Computed values

We ran r²SCAN on cubic AcRhH3 (Pm-3m, No. 221) and found that its density is 9.43 g/cm³, its energy above competing phases is 79 meV/atom, its cohesive energy is 3.77 eV/atom and its states at Fermi level is 0.25 per eV per atom.
We ran HSE on monoclinic Li2NiFe3F12 (P2, No. 3) and found that its density is 3.86 g/cm³.
We ran GGA-PBE on rutile IrO2 (+2.4% biaxial strain in the (001) plane, other dimensions held) and found that its density of states within about 0.2 eV of the Fermi level is 0.543 states/eV per atom, its energy relative to the unstrained cell is 20.84 meV/atom and its mean in-plane stress, positive in tension is 11.96 GPa.
We ran VASP (PBEsol with hybrid band edges) on Mg-doped GaSe (10^17.6 cm⁻³) grown at 350 °C with an anion share of 0.75 and found that its log10 of the holes per cm³ is 12.75.
When tetragonal TiAg3 (I4/mmm, No. 139) is calculated with LAK (remark: doubtful: it includes the strain energy of another functional's geometry), the formation energy is 0.34 eV per atom.
When triclinic Li3FeMoO5 (P-1, No. 2) is calculated with r2SCAN, harmonic, the lowest optical phonon at Γ (negative if imaginary) by r2SCAN is 134 cm⁻¹, the highest phonon at Γ without the LO shift by r2SCAN is 704 cm⁻¹, the lowest phonon among the waves that double the cell (negative if imaginary) by r2SCAN is 74 cm⁻¹, the most imaginary phonon (negative, or 0 if there is none) by r2SCAN is 0 cm⁻¹, the top of the phonon spectrum by r2SCAN is 734 cm⁻¹ and the mean phonon frequency by r2SCAN is 357 cm⁻¹.
When Zn-doped (10^19.9 cm⁻³) AlSb alloyed with 33% GaSb and grown at 700 °C with an anion share of 0.6 is calculated with our DFT code (r2SCAN), the log10 of the holes per cm³ is 19.90, the acceptor level is 0.0259 eV, the log10 of the compensating charge per cm³ is 14.44 and the supersaturation is -0.361 eV.
When monoclinic FeNiSi2 (P21, No. 4) is calculated with r²SCAN, the density is 6.59 g/cm³, the energy above competing phases is -15 meV/atom, the cohesive energy is 5.05 eV/atom and the states at Fermi level is 0.10 per eV per atom.